1. KHg₂BSe₂S₂ (space group Pmn2₁, No. 31): SevenNet-l3i5 (machine-learned potential) arithmetic mean of the Voigt and Reuss shear moduli 10.64 GPa, polycrystalline Young's modulus (Hill) 29.14 GPa, νH 0.370, longitudinal wave velocity of the polycrystalline aggregate 3.038 km s⁻¹, aggregate shear-wave velocity VS 1.381 km s⁻¹, ΘD (elastic) 158.4 K
2. BiSbTe (space group Pnma, No. 62): DFT-HSE06 theoretical electronic band gap 0.08 eV